Q: What does r2SCAN+rVV10 shifted to the HSE06 gap give for C20H19ClN2O [P1]?
A: The refractive index at 589 nm (at 46° from b) is 1.70, the refractive index at 589 nm (at 31° from c) is 1.92 and the refractive index at 589 nm (at 39° from a) is 2.02.

Task: estimate the r2SCAN+rVV10 shifted to the HSE06 gap result for potassium hexabromostannate (K2SnBr6) [No. 128].
Answer: refractive index at 589 nm (across c) 1.99 and refractive index at 589 nm (along c) 1.95

Q: What does r2SCAN+U shifted to the HSE06 gap give for Mn2ZrGe4O12 [No. 125]?
A: The refractive index at 589 nm (across c) is 1.89 and the refractive index at 589 nm (along c) is 1.90.

Q: What does r2SCAN shifted to the HSE06 gap+SOC give for Rb3Ac2BiS6 [No. 12]?
A: The refractive index at 589 nm (perpendicular to the ab plane) is 2.33, the refractive index at 589 nm (along b) is 2.51 and the refractive index at 589 nm (along a) is 2.51.

Q: What does r2SCAN shifted to the HSE06 gap give for Ga4B6O15 [No. 146]?
A: The refractive index at 589 nm (across c) is 1.64 and the refractive index at 589 nm (along c) is 1.67.

Task: estimate the r2SCAN shifted to the HSE06 gap result for NaScZrO4 [Pmc21].
Answer: refractive index at 589 nm (along a) 2.02, refractive index at 589 nm (along b) 1.97 and refractive index at 589 nm (along c) 1.94